First-principles data

With DFT-PBEsol, we obtain for substitutional Ir on the Ti site in Cu3Au-type TiPt₃ (1 in 8) (remark: doubtful) an electronic DOS in a window of about ±0.4 eV centered on the Fermi energy of 0.718 states/eV per atom.